non-crystalline B12Fe78W10
functional: r2SCAN meta-GGA
remark: a learned potential made the glass
harmonic heat capacity (500 K): 0.376 J/(g K)
harmonic heat capacity (600 K): 0.382 J/(g K)

Al2CuAgTe4 [I-4], V(Cu)
functional: r²SCAN+rVV10 with HSE06 band edges
transition level above valence band (0/-1): 0.08 eV
transition level below conduction band (0/-1): 2.04 eV

BaSe2 (barium diselenide) [C2/c], p-type carriers
functional: r²SCAN+SOC
remark: The undoped crystal's own electrons and holes change the coefficient by 10 μV/K or more up to 10¹⁹ per cm³ at 900 K, and the second set's often at heavier doping and lower temperature too. Those values, of which some even have their sign reversed, hang on the gap, and on giving electrons and holes the same relaxation time. r2SCAN usually makes a gap too narrow. HSE06 gives these bands a gap of 1.58 eV
Seebeck coefficient at 600 K (doping 1e+18 per cm³): 718 μV/K
Seebeck coefficient at 600 K (doping 1e+19 per cm³): 523 μV/K
Seebeck coefficient at 600 K (doping 1e+20 per cm³): 326 μV/K
Seebeck coefficient at 600 K (doping 1e+21 per cm³): 134 μV/K

Pd2IrLa4 [C2/m]
functional: r2SCAN meta-GGA
width of hyperbolic range: 0.00 eV
mean interband ε2 from 800 to 2500 nm: 31

Ga2Y4O9 [P21/c], N(O), crystallographic site 4e, x/a = 0.32, y/b = 0.73, z/c = 0.39
functional: HSE06 hybrid DFT
transition level above valence band (+3/+2): 1.05 eV
transition level below conduction band (+3/+2): 4.28 eV
transition level above valence band (0/-1): 2.19 eV
transition level below conduction band (0/-1): 3.15 eV

InAlGa2As3Sb [Cm]
functional: MACE-MPA-0 (machine-learned potential)
shear modulus (Hill average): 26.76 GPa
Young's modulus (Hill average): 69.16 GPa
highest zone-centre vibration of the computed cell: 324.9 cm⁻¹
energy of mixing from Ga2Al2As3Sb and Ga2In2As3Sb in the Fmm2 structure: 3.250 meV/atom
Poisson's ratio (Hill average): 0.292
Vickers hardness (empirical estimate): 4.041 GPa

SrTmIO6 [P-31c]
functional: r2SCAN meta-GGA
remark: 4f levels left out
calculated band gap: 3.36 eV

In7AsSb6 [Cm], Cd(In) (site 7 of 7), on 1 of 21 sublattice sites
functional: PET-MAD-S 1.6 (machine-learned potential)
substitution energy: 0.57 eV

Y2MoO12Se3 [P-1], N(O), 2i site at (0.08, 0.6, 0.38), under the growth conditions most favorable for the defect
functional: r²SCAN with HSE06 band edges
formation energy with Fermi level at valence band top (charge +1): 2.84 eV
formation energy with Fermi level at valence band top (charge 0): 4.27 eV
formation energy with Fermi level at valence band top (charge -1): 6.21 eV

Pu2TlLiS4 [Cmcm]
functional: r2SCAN meta-GGA
largest spin moment within a sphere: 4.71 μB

Pb3O4 (trilead tetraoxide) [P42/mbc]
functional: r2SCAN meta-GGA
electron effective mass: 0.42 electron masses

cubic PrB6(111)/cubic HfRu(111) interface
functional: r²SCAN+rVV10
work of separation: 3.03 J/m²
shortest distance across: 2.12 Å
contact potential: -0.28 eV

Pd9Fe2Sc [P4/mmm]
functional: r²SCAN+SOC
magnetic anisotropy constant: -0.077 MJ/m³
magnetic anisotropy energy: -0.043 meV per magnetic atom
spin magnetisation: 0.57 T

Cd2SiGeP3As [P1]
functional: r2SCAN meta-GGA
bulk modulus: 75 GPa

C10H18N2O8Zn [P21/c]
functional: r²SCAN+rVV10
hole mass (along c): 1.4 m_e
hole mass (along b): 2.0 m_e

Hf5Se4(1 1 0) surface [I4/m], t_film = 21.9 Å
functional: HSE12
density of states within about 0.2 eV of the Fermi level: 0.324 states/eV per atom